Computed values

When Se-P-Ge-As glass (12 at.% P, 11 at.% Ge and 9 at.% As, balance Se) is calculated with r²SCAN+rVV10 (remark: a learned potential made the glass), the density is 4.060 g/cm³, the Young's modulus is 16.339 GPa, the mean coordination is 2.433, the mean bond length is 2.361 Å and the formation energy is -0.060 eV/atom. When (Zr$_{0.71}$Si$_{0.15}$Ti$_{0.14}$)O$_2$ glass is calculated with r²SCAN+rVV10 (remark: a learned potential made the glass), the density is 4.797 g/cm³, the Young's modulus is 116.839 GPa, the mean coordination of the cations is 5.945, the mean bond length is 2.059 Å and the formation energy is -3.492 eV/atom.